Formula & Space group & System & Functional & Remark & Result \\
\hline
Ti$_3$RhPdIn$_3$ & P-6, No. 174 & - & r2SCAN meta-GGA & - & average Bader volume per Ti atom 11.2 Å^3; average Bader volume per Rh atom 21.4 Å^3; average Bader volume per Pd atom 21.6 Å^3; average Bader volume per In atom 22.2 Å^3 \\
BaCu2S2 & I4/mmm & - & r2SCAN meta-GGA & - & E$_{form}$ -1.11 eV/atom \\
ordered FeSn$_{0.5}$Ge$_{0.5}$ & Immm, No. 71 & - & GGA-PBEsol & - & cell length a 4.208 Å; unit-cell parameter b 4.219 Å; cell parameter along the c axis 5.959 Å; calculated density 9.513 g/cm3; average nearest-neighbor distance 2.578 Å; average distance between Ge and its 8 nearest neighbours 2.580 Å \\
MgHg3SeSTe2 & No. 6 & - & r2SCAN meta-GGA & - & lowest zone-center optical phonon frequency (negative if imaginary) 13.02 cm^-1 \\
VPd$_2$Pt$_8$ & C2/m, No. 12 & - & r2SCAN meta-GGA & - & bandgap calculated with spin–orbit coupling (SOC) 0.00 eV \\
CoPdCu & P4/nmm & - & r2SCAN meta-GGA & - & reflectance at 450 nm 58 %; reflectance at 550 nm 64 %; reflectance at 633 nm 70 %; reflectance at 650 nm 71 % \\
amorphous Hf$_{0.3333}$O$_{0.6667}$ & - & interstitial K atom & HSE06 hybrid DFT & this method failed its lab check; a learned potential made the glass; the carrier often lies away from the defect & std. dev. of the +1/0 charge transition level (above VBM, over sites) 0.18 eV \\
stannite Cu2CoSiS4 & - & - & r2SCAN and PBEsol+U & - & clamped-ion dielectric permittivity ε(∞) 10.2; lattice contribution to the permittivity ε$_{latt}$ 1.87; n 3.19; linear birefringence 0.044; sub-gap reflectivity R 0.274; electronic polarizability volume 25.3 Å³ per formula unit \\
K$_2$AgAuCl$_6$ & C2/m, No. 12 & - & r2SCAN+rVV10 & - & electron mass parallel to the b-axis 0.23 m₀; m$_e$* (2° from [100]) 0.46 m₀; m$_e$* at 2° from the ab-plane normal 33 m₀ \\
M-YTaO4 & C2/c & Y on Ta's site, in the growth that favours it most & r2SCAN with HSE06 band edges & further charges may be stable & formation energy in the 0 charge state with the Fermi level at the valence band maximum 4.11 eV; formation energy in the -1 charge state with the Fermi level at the valence band maximum 4.35 eV; formation energy in the -2 charge state with the Fermi level at the valence band maximum 5.95 eV \\
CuInSn & R-3m & - & TM & doubtful: it includes the strain energy of another functional's geometry & E$_{form}$ 0.05 eV/atom \\
NiPd$_{14}$Cu & Amm2, No. 38 & - & r2SCAN + spin-orbit coupling & - & spin magnetisation 0.30 T \\